First-principles data

| formula | method | remark | result |
|---|---|---|---|
| monolayer HfSe2 stacked on monolayer MoSTe | r²SCAN+rVV10 | unreliable, as it has next to no gap | binding energy 16.0 meV/Å²; spacing 3.69 Å |
| monolayer ZrSe3 stacked on monolayer BiTeI | r²SCAN+rVV10 | - | binding energy 12.8 meV/Å²; spacing 3.62 Å; interface dipole -0.0126 eV |
| monolayer SnSe2 stacked on monolayer GaSe | r²SCAN+rVV10 | - | binding energy 12.3 meV/Å²; spacing 3.60 Å; interface dipole 0.0459 eV |
| HfSe3 on PtO2 | r²SCAN+rVV10 | - | binding energy 17.17 meV/Å²; spacing 3.054 Å |